Computed values

With derived from DFT (r2SCAN), we obtain for GaAl(OH)2F4 in Imma a starting DFT (r2SCAN) gap for G0W0 of 5.54 eV.
With derived from DFT (r2SCAN), we obtain for In6Ba8O17 in No. 12 a starting DFT (r2SCAN) gap for G0W0 of 0.93 eV.